rhombohedral RaReF6 (R-3m) by HSE06 => calculated band gap 4.08 eV
wolframite-type zinc tungstate by the study of doping limits (r2SCAN, against HSE06's band edges) => p-type doping limit above the valence-band top 1.57 eV, n-type doping limit below the conduction-band bottom 0.01 eV
chi-WCo3, dilute Ti impurity by r2SCAN (remark: it replaces W) => heat of solution at saturation -0.08 eV, change of volume 0.4 Å³ per solute atom, solute moment 0.1 μB
cubic SbAs (antimony arsenide) (P2_13) by r2SCAN+rVV10 => formation energy 0.04 eV/atom
monoclinic SrYBr5 (P2_1/m) by r2SCAN+rVV10 => formation energy -2.21 eV/atom
monoclinic Cs2AlP3O10 (P2_1/c) by r2SCAN => energy above hull 0.0 meV/atom, cohesive energy 5.35 eV/atom, density 3.46 g/cm³
monoclinic Sr2Zr3O8 (C2/m), substitutional Li on the Sr site, at the allowed chemical potentials that minimize its formation energy by r2SCAN with HSE06 band edges (remark: further charges may be stable) => formation energy with Fermi level in mid gap 0.81 eV
TiI3Br (P21/m) by r2SCAN+rVV10 => calculated band gap 1.97 eV
Cs2AgBiBr6 (Fm-3m), +3% biaxial strain in the (111) plane by PBEsol => mean electronic relative permittivity 5.348, long-wavelength refractive index (mean over directions) 2.313, birefringence (extraordinary less ordinary index) -0.012
La3Pd2Au9 (Immm) by HSE06 => calculated band gap 0.00 eV
W(110) deposited on Zr-terminated SrZrO3(101) (orthorhombic perovskite type) by r2SCAN+rVV10 with HSE06 band edges => electron barrier 1.59 eV
monoclinic Fe2(C2O4)(HPO4)2·4H2O (P2_1/c) by PBEsol+DMFT at 600 K with no U on the anions, paramagnetic, at long wavelengths => long-wave refractive index by DMFT 1.631
IrSiS (P21) by r2SCAN shifted to the HSE06 gap => refractive index at 589 nm (along b) 4.31, refractive index at 589 nm (at 42° from a) 4.38, refractive index at 589 nm (at 19° from c) 4.86
FePt3 (I4/mmm), neutral Fe-on-Pt antisite (site 1 of 2), 32-atom cell, Fe-rich by BEEF-vdW (remark: doubtful: it includes the strain energy of another functional's geometry) => formation energy -0.72 eV
monoclinic (NH4)2CsAgZn4F12 (Pm) by r2SCAN => calculated band gap 3.70 eV
hexagonal LaPtP (P6_3/mmc) by r2SCAN => field gradient Vzz (La) -3.33 ×10²¹ V/m², field gradient's asymmetry (La) 0.00, quadrupole coupling size (La) 16.6 MHz, highest NQR line (La) 3.55 MHz, field gradient Vzz (P) -5.29 ×10²¹ V/m², field gradient's asymmetry (P) 0.00